- magnesium lead tin telluride (MgPb3Sn2Te6) in C2/m: DFT-HSE06 cell volume V 777.2 Å³, number of formula units Z 2
- Cd3Mg3S5Te in P3m1: SCAN+rVV10 cell volume V 300.1 Å³, number of atoms in the cell 12, volume per atom 25.01 Å³